| Crystal | Symmetry | Theory | Incompressibility [GPa] |
|---|---|---|---|
| rhombohedral RbGdSe₂ | R-3m, #166 | r²SCAN+rVV10 | 40 |
| orthorhombic HfCu₃ | Pmmn, #59 | DFT-r2SCAN | 155 |
| Sr2Fe2O5 | Ima2 | r²SCAN+U | 128 |
| orthorhombic YSc₅Pd₆ | Cmmm, #65 | DFT-r2SCAN | 115 |
| tetragonal InIrO₄ | I4₁md, #109 | DFT-r2SCAN | 206 |
| trigonal Cd₄Zn₂SSe₅ | P3m1, #156 | Stillinger-Weber (force field) | 61 |
| orthorhombic CrPd₆Al | Cmmm, #65 | DFT-r2SCAN | 172 |
| CaNiCu | Cm | DFT-r2SCAN | 78 |
| Ca3Si8P14 | P21/c | DFT-r2SCAN | 55 |
| monoclinic ordered ZnTe₀.₅Se₀.₅ | Cm, #8 | r²SCAN+rVV10 | 59 |
| ZrTa2NbSi2 | Cm | MACE-MPA-0 (machine-learned potential) | 202 |
| Na4TeO5 | P-1 | DFT-r2SCAN | 66 |
| Sc2RhZn | P4/mmm | MACE-MPA-0 (machine-learned potential) | 85 |
| tetragonal SrNiRuP₂ | I-4m2, #119 | DFT-r2SCAN | 87 |
| Ru2WGa | P4/mmm | DFT-r2SCAN | 276 |
| cubic Ba₂Sr₆PdAu | Fm-3m, #225 | DFT-r2SCAN | 19 |
| AgSn4(PO4)6 | P-1 | DFT-r2SCAN | 67 |
| Sc3Pd2Si3 | Cmcm | DFT-r2SCAN | 126 |
| tetragonal Ba₃Zn₂ | P4/mmm, #123 | DFT-r2SCAN | 17 |
| orthorhombic Ag₅As | Cmmm, #65 | DFT-r2SCAN | 100 |
| triclinic Cu₇In₃ | P-1, #2 | DFT-r2SCAN | 118 |
| orthorhombic SrIrIn₃Ga | Pmma, #51 | DFT-r2SCAN | 69 |
| CrMnPt2 | Pmmm | DFT-r2SCAN | 187 |
| Cu3AsS4 | P-43m | DFT-r2SCAN | 80 |
| orthorhombic La₂NiGaSi₂ | Pmm2, #25 | DFT-r2SCAN | 89 |
| monoclinic Sc₂Mn₂Si₂C | C2/m, #12 | DFT-r2SCAN | 137 |
| trigonal BaIrPdO₆ | P312, #149 | MACE-MPA-0 (machine-learned potential) | 85 |
| tetragonal Ca₃AlN₃ | P4/mmm, #123 | PET-MAD-S 1.6 (machine-learned potential) | 76 |
| FeCo2Ge4 | C2/m | DFT-r2SCAN | 125 |
| orthorhombic Sc₂TeSe₂ | Fddd, #70 | DFT-r2SCAN | 49 |
| tetragonal Ba₂TaPbO₆ | P4/mmm, #123 | DFT-PBEsol | 129 |
| tetragonal TaMnPt₂ | I4/mmm, #139 | PET-OMat-S (machine-learned potential) | 200 |